DFT-HSE06 predicts that Ba replacing Hf next to F replacing O in baddeleyite-type hafnium oxide (remark: the host may rearrange around Ba_Hf–F_O(+2); a lower state of Ba_Hf–F_O(+2) may be missing; the host may rearrange around Ba_Hf(+1); a lower state of Ba_Hf(+1) may be missing) has a pairing energy (energy released on pairing) for Fermi level at the host's own trapped hole's level of 0.44 eV.